Simulation summary

Mg2ZnSe2S [Cmc21] by r2SCANh -> cell volume (Z = 4) 571.7 Å³
LiCsF₂ [I4/mcm, tetragonal] by r2SCAN meta-GGA -> volume of the unit cell (16 atoms) 313.0 Å³
Ta₃Rb₄SbO₁₂ [Pm, monoclinic] by r2SCAN meta-GGA -> cell volume V (20 atoms) 262.2 Å³
cubic spinel In₅CuS₈ by r2SCAN meta-GGA -> conventional cell volume 1235 Å³, number of atoms in the cell 56
BaLaPd2P2 [P-3m1] by vdW-DF3-opt2 -> cell volume V 134.9 Å³, number of formula units Z 1
FeCuSb [P4/nmm, tetragonal] by PET-OMat-S (machine-learned potential) -> conventional cell volume (6 atoms) 95.90 Å³
Mn₃Ca₂O₈ [C2/m, monoclinic] by PBE+U -> conventional cell volume (26 atoms) 311.7 Å³
Au₈W [I4/mmm, tetragonal] by GGA-PBEsol -> volume of the unit cell 304.0 Å³, number of formula units Z 2, volume per atom 16.89 Å³
ZnIrSr₂ [Cm, monoclinic] by GGA-PBEsol -> unit-cell volume 252.5 Å³, number of atoms in the cell 8
Ni₂VTiSi₃Ge [C2/m, monoclinic] by r2SCAN meta-GGA -> volume of the conventional unit cell (16 atoms) 200.4 Å³
MoSi [Cmcm, orthorhombic] by r2SCAN meta-GGA -> unit-cell volume (8 atoms) 112.3 Å³
Cd₄Au [I4/mmm, tetragonal] by SCAN+rVV10 -> cell volume V (Z = 2) 198.4 Å³
18R-ZnS by Stillinger-Weber (force field) -> unit cell volume (hexagonal axes) 710.9 Å³, number of atoms in the cell 36
CdGeN₂ [Pmc2₁, orthorhombic] by r2SCAN meta-GGA -> cell volume 104.8 Å³, number of atoms in the cell 8
Li3VS4 [I-42m] by r2SCAN meta-GGA -> unit cell volume (Z = 2) 329.0 Å³
In₂BeP₂S [P-6m2, hexagonal] by GGA-PBE -> unit-cell volume (Z = 1) 139.8 Å³
Ta₂Se₉ [C2/c, monoclinic] by r2SCAN+rVV10 -> cell volume V (44 atoms) 1135 Å³
Mo₃TaS₈ [Pmm2, orthorhombic] by PBE+D3(BJ) -> conventional cell volume (Z = 1) 211.0 Å³
Mo₃Sn₂Ge₅ [I-4m2, tetragonal] by PET-OMat-S (machine-learned potential) -> cell volume 485.8 Å³, number of atoms in the cell 20
Ni₄Mg₂As₃P [Amm2, orthorhombic] by PET-OMat-S (machine-learned potential) -> cell volume V 305.0 Å³, number of formula units Z 2, volume per atom 15.25 Å³
Al₂GaIn₅As₆Sb₂ [Pm, monoclinic] by PET-MAD-S 1.6 (machine-learned potential) -> conventional cell volume 443.8 Å³, number of formula units Z 1, volume per atom 27.74 Å³
BeLiH₃ [P-1, triclinic] by r2SCAN meta-GGA -> volume of the unit cell 243.9 Å³, number of formula units Z 6, volume per atom 8.130 Å³
Cu₃AlPt₂TaTi [Pmm2, orthorhombic] by r2SCAN meta-GGA -> unit cell volume 114.1 Å³, number of formula units Z 1, volume per atom 14.27 Å³
Au₃AgNi₂Cr₂ [Fmmm, orthorhombic] by MACE-MPA-0 (machine-learned potential) -> unit cell volume 497.3 Å³, number of formula units Z 4, volume per atom 15.54 Å³